tetragonal ZrSnTe in I4/mmm | r²SCAN | unscreened plasma energy of free electrons: 3.70 eV | least unscreened plasma energy over polarisations: 1.59 eV | lowest plasmon: 16.50 eV | sunlight absorbed by an opaque piece: 48 % | daylight through a 10 nm film: 25 % | width of hyperbolic range: 0.48 eV
monoclinic HfAu9 in C2/m | r²SCAN | volume: 17.8 Å³/atom
Pb2Ge(SeO3)4 in P21/c | r²SCAN (remark: without LO-TO splitting) | highest zone-center phonon: 833 cm-1
orthorhombic CrMoO4 in Cmmm | r²SCAN+U | mean field temperature: 273 K | magnon bandwidth: 170 meV
orthorhombic KBaFeO3 in Cmce | r²SCAN+U | elastic constant (C44): 23.4 GPa | elastic constant (C55): 17.3 GPa | elastic constant (C66): 16.5 GPa
TiNbMn2 in Fm-3m | r²SCAN | volume: 13.7 Å³/atom
BaMnC in P4/nmm | r²SCAN+rVV10 | layer net moment: 1.39 μB per formula unit | layer thickness between outermost nuclei: 5.61 Å | layer strain when freed: -0.2 % | layer spacing in the crystal: 9.76 Å | shortest contact between layers: 4.81 Å
RbVO2(SO4)·3H2O in P21 | r²SCAN | electron Frohlich coupling: 10.8 | hole Frohlich coupling: 15.2 | mean longitudinal polar phonon: 57 meV